Calculated properties

| formula | symmetry | method | ΔV/V$_{0}$ on Li insertion (V$_{0}$ = volume of the Li-free host) [%] | average open-circuit voltage (OCV) for full lithium removal [V] | average lithium binding energy E$_{b}$ [eV atom⁻¹] | energy of the fully Li-extracted structure relative to competing phases [meV per atom] | E$_{hull}$ after complete Li extraction [meV per atom] |
|---|---|---|---|---|---|---|---|
| lithium cobalt(II) phosphate | No. 9 | r2SCAN+U | -9.6 | 4.60 | 4.60 | 60 | 60 |
| CrLiO$_{6}$Si$_{2}$ | No. 15 | r2SCAN+U | 3.0 | 4.58 | 4.58 | 115 | 115 |